DFT results

r²SCAN predicts that Ca₂ScNi₃As₄ [P-4m2, No. 115] has a formation energy per atom of -0.86 eV per atom.

r²SCAN predicts that Mn₄FePtNi₄ [P4mm, No. 99] has a formation energy per atom of -0.26 eV per atom.

rSCAN predicts that SrOBr [C2/m] (remark: doubtful: it includes the strain energy of another functional's geometry) has a formation energy per atom of -2.26 eV per atom.

r²SCAN+U gives V₉Sb₇O₃₂ [P-1, No. 2] a formation energy per atom of -2.14 eV per atom.

r²SCAN gives YMgZn₁₀ [Pmmm, No. 47] a formation energy per atom of -0.20 eV per atom.

r²SCAN+D3(BJ) predicts that sodium metaborate [C2/c, No. 15] has a formation energy per atom of -2.36 eV per atom. In the lab, NaBO2 (R-3c) shows a formation enthalpy of -977 kJ/mol (298 K).

r²SCANh predicts that TlAg16Ga7B8O32 [P1] has a formation energy per atom of -1.41 eV per atom.

GGA-PBEsol gives Ta₂TiNi₆Al₃ [Immm, No. 71] a formation energy per atom of -0.53 eV per atom.